Calculated properties

Calculations on Cs3Mn2SnBr9 [P-3m1] with HSE06 yield a computed minimum direct band gap of 3.40 eV and a computed band gap with SOC of 2.88 eV.
Calculations on trigonal GeO₂(101̄1) on top of cation-ordered rock-salt Li₃NbO₄(110) with r²SCAN+rVV10 yield a shortest distance across the interface of 1.75 Å.
Calculations on PdPtNi2Ge2 [P21/m] (2 + 2 superlattice) with PET-OMat-S (machine-learned potential) yield a ΔH_f of -0.4 eV atom⁻¹.
Calculations on KCP [Cc] with HSE06 (remark: doubtful) yield a directional harmonic mean hole mass ⟨1/m_h*⟩⁻¹ of 5.331 m_e.